Q: What does r²SCAN give for hexagonal NaZnP (P63/mmc)?
A: The unit cell volume (Z = 2) is 119.3 Å³.

Q: What does r²SCAN give for orthorhombic Mg2CdSe2Te (Cmc21)?
A: The unit cell volume (24 atoms) is 701.6 Å³.

Q: What does optB86b-vdW give for rhombohedral MgSO (R3m)?
A: The unit cell volume (hexagonal axes, 9 atoms) is 130.9 Å³.

Q: What does r2SCAN+rVV10 give for tetragonal NaTlF4 (I41/amd)?
A: The unit cell volume is 304.1 Å³ and the number of formula units Z is 4.

Q: What does r²SCAN give for CoMn2NbO6 (R3)?
A: The unit cell volume (hexagonal axes, 30 atoms) is 325.2 Å³.

Task: estimate the r²SCAN result for triclinic V17S32 (P-1).
Answer: unit cell volume (49 atoms) 892.8 Å³ and volume per atom 18.22 Å³

Task: estimate the r²SCAN result for W2MoCrN4 (P-62m) (remark: doubtful).
Answer: unit cell volume 232.2 Å³ and number of atoms in the cell 24

Task: estimate the r²SCAN result for orthorhombic Tl2LaAgTe3 (Cmcm).
Answer: unit cell volume (28 atoms) 1079 Å³